Q: What does DFT-r2SCAN give for Ca4PdAg in P4/mcc, tetragonal?
A: The free-carrier plasma frequency is 3.78 eV, the Fermi-surface rms average of vF is 4.99 ×10⁵ m/s, the ρ0 × λ is 18.8 ×10⁻¹⁶ Ω m², the ħω_p,min is 3.44 eV, the maximum plasma energy ħω_p is 4.38 eV and the ρλ along the most favorable axis is 14.7 ×10⁻¹⁶ Ω m².

Q: What does DFT-PBEsol give for Al5N2P2As in R3m (-1% uniaxial strain along [1-100])?
A: The electronic DOS in a window of about ±0.2 eV centered on the Fermi energy is 0.081 states/eV per atom, the strain energy per atom is 0.549 meV atom⁻¹ and the uniaxial tensile stress (negative in compression) is -1.082 GPa.

Q: What does DFT-HSE06 give for ordered Sr2Ag2As0.5P0.5Bi in P3m1, trigonal?
A: The calculated band gap is 0.00 eV.

Task: estimate the DFT-r2SCAN result for MnSc2Hf2N5 in C2/m, monoclinic.
Answer: enthalpy of formation -1.82 eV atom⁻¹

Q: What does DFT-HSE06 give for magnesium metastannate in I4/mcm, tetragonal?
A: The calculated band gap is 3.29 eV.
In experiments on MgSnO3 (phase not stated), the optical gap is 3.38 eV (film, direct allowed, spray-deposited from 1:1 Mg:Sn solution, annealed at 500 C, Tauc plot).

Task: estimate the DFT-r2SCAN result for Ag3MnCr2Se6 in C2/m, monoclinic.
Answer: mean Ag Bader volume 19.1 Å^3, mean Mn Bader volume 11.6 Å^3, mean Cr Bader volume 10.9 Å^3 and mean Se Bader volume 24.8 Å^3

Q: What does DFT-r2SCAN give for WMnB in Pnma, orthorhombic?
A: The electric field gradient Vzz at B is 0.29 ×10²¹ V/m², the boron electric field gradient (EFG) asymmetry parameter is 0.10, the B quadrupolar coupling constant CQ (absolute value) is 0.281 MHz and the highest zero-field quadrupole resonance frequency of the B nuclei is 0.141 MHz.

Q: What does r2SCAN+rVV10 with HSE06 band edges give for Rb2Te(111) (Fm-3m) with a CaNb2O4(010) (Pbcm) overlayer?
A: The hole barrier from CaNb2O4 into Rb2Te is 2.15 eV and the electron barrier from Rb2Te into CaNb2O4 is 1.73 eV.